Computed values

crystal & symmetry & case & method & remark & result \\
\hline
MoW3 & Immm & - & PBEsol+DMFT & - & long-time d-shell moment in the paramagnet (maximum over sites) 0.050 Bohr magnetons; largest instantaneous d-shell moment m$_{inst}$ 1.714 Bohr magnetons; quasiparticle mass enhancement 1.027 \\
RhSn$_2$ & #64 & -2% uniaxial strain along [100] & GGA-PBEsol & doubtful: the average over energy may be far from the value at the Fermi level itself, and can even change the other way & density of states within about 0.4 eV of the Fermi energy 0.388 states/eV per atom \\
SrCaMg2In2 & P-3m1 & - & r²SCAN & - & unscreened plasma frequency 3.40 eV; rms Fermi velocity ⟨v_F²⟩^(1/2) 5.51 ×10⁵ m/s; figure of merit ρ$_{0λ}$ 25.0 ×10⁻¹⁶ Ω m²; minimum plasma energy ħω_p 3.29 eV; highest plasma frequency ω$_p$ in any direction 3.46 eV; ρ × λ (best axis) 25.0 ×10⁻¹⁶ Ω m² \\
NbMn$_4$Ga & #216 & - & r²SCAN & - & formation energy per atom 0.00 eV per atom \\
Ca$_2$Zr$_7$O$_{16}$ & #148 & - & r²SCAN & - & dω_max/dP 4.7 cm-1/GPa; −∂ln ν/∂ln V for the topmost phonon mode 1.10; minimum mode Grüneisen parameter for frequencies at or above 50 cm-1 0.89; incompressibility 185 GPa \\
Sc$_4$CoPd$_3$Sb$_4$ & #215 & double counting: fixed, bands: pbesol, kelvin: 600 & PBEsol+DMFT at 600 K with a fixed double counting & - & share of the density of states projected onto magnetic ions at the poorer gap edge in dynamical mean-field theory (0 if there is no gap or a wide band sets it) 0.00 % \\
RbKNaSb & #187 & - & r²SCAN & - & polycrystalline longitudinal sound velocity 3.090 km/s; isotropic aggregate V$_S$ 1.813 km/s; θ$_D$^el 175.5 K \\
MgFe$_3$Cr$_8$O$_{16}$ & #115 & - & r2SCANh & - & density 4.94 g/cm^3; decomposition energy (negative if stable) 1 meV/atom \\
K4ZnW3O12 & P-1 & - & r²SCAN & - & theoretical direct band gap deformation potential ∂E$_g$,dir/∂ln V 1.37 eV; bulk modulus (K) 29.9 GPa \\
NbS$_3$ & #14 & $\mathrm{P_{S}}$, site 4e at 0.13 0.07 0.92 & r2SCAN+rVV10 with HSE06 band edges & - & spectral width of the emission at T = 300 K (h⁺ capture, initial q = -1) 0.29 eV \\
ScPt$_2$In$_2$ & #59 & - & r²SCAN & - & colour parameter L* 77; CIELAB a* -4; b* 7; C* (CIELAB color) 8 \\
CeYBr$_5$ & #11 & - & r2SCAN+rVV10 & - & hole mass 7° off the a-axis 3.8 m0; hole mass along the b-axis 4.2 m0; effective hole mass along a direction tilted 7° from the normal to the a–b plane 15 m0 \\
Hf$_2$Pt & #139 & - & r²SCAN & - & 5d-projected local density of states at the Fermi level per eV per hafnium atom 0.45; 5d-projected local density of states at the Fermi level per eV per platinum atom 0.20 \\
Ba$_4$Nd$_2$Cd$_3$Se$_{10}$ & #36 & - & r2SCAN+rVV10 & - & conduction-band density-of-states effective mass 0.56 m0; conduction band effective density of states N$_c$ at 300 K 1e+19 cm⁻³; energy of the next conduction band above the lowest one 0.00 eV; hole mass 1.0 m0; hole density-of-states effective mass 1.5 m0; valence-band effective DOS at 300 K 4.5e+19 cm⁻³ \\
K$_2$Cu$_2$ThS$_4$ & #12 & - & r2SCAN + SOC & - & spin splitting of the valence band 0.00 meV; spin-splitting coefficient α$_{VB}$ 0.00 eV Å; conduction band spin-splitting energy 0.00 meV; SOC-induced spin-splitting parameter α (conduction band) 0.00 eV Å \\
Sc$_2$Ta$_3$C$_4$ & #12 & - & r²SCAN & - & bulk modulus B 214 GPa \\
RbIn2CrBr6 & P21/c & - & r2SCAN+U+rVV10 & - & mean Bader basin volume V$_{Bader}$ of Rb 28.9 Å^3; mean Bader basin volume V$_{Bader}$ of In 31.1 Å^3; mean Bader basin volume V$_{Bader}$ of Cr 10.3 Å^3; mean Bader basin volume V$_{Bader}$ of Br 36.0 Å^3 \\
La$_2$Pt$_3$GaGe$_4$ & #115 & - & r²SCAN & - & DOS(E$_F$) 0.37 per eV per atom \\
Tl$_3$CuCd$_2$F$_9$ & #12 & - & r2SCAN shifted to the HSE06 gap & - & static index of refraction (electronic only) 1.69; electronic dielectric constant 2.87; index of refraction n for 589 nm light 1.71; static electronic birefringence 0.021; Δn at 589 nm 0.023; reciprocal dispersive power 51 \\
NaTl$_2$GdF$_6$ & #87 & - & r²SCAN & - & conduction-band density-of-states effective mass 0.65 m0; conduction band effective density of states N$_c$ at 300 K 1.3e+19 cm⁻³; energy separation to the next conduction band of the same spin 0.82 eV; energy separation to the opposite-spin conduction band minimum 0.04 eV; hole mass 2.7 m0; hole density-of-states effective mass 7.6 m0 \\
Sr4P2Te & Fd-3m & - & r2SCAN+rVV10 & - & Sr phonon band center 110 1/cm; P phonon band center 211 1/cm; Te phonon band center 79 1/cm \\
Pb$_2$CdBr$_6$ & #162 & - & mBEEF & doubtful: it includes the strain energy of another functional's geometry & formation energy per atom -1.06 eV per atom \\
HgPuO$_4$ & #14 & - & r2SCAN+U & - & abs(m$_{spin}$) on Pu (SOC) 1.70 Bohr magnetons; total m$_s$ (with SOC) 1.86 μB per formula unit \\
Ni$_4$PdCu$_3$ & #13 & - & r²SCAN & - & electric field gradient (EFG) V$_{zz}$ at palladium nuclei 0.59 ×10²¹ V/m²; asymmetry parameter η of the Pd EFG tensor 0.47; magnitude of e²qQ/h at the Pd site 9.42 MHz; highest Pd NQR frequency 2.72 MHz \\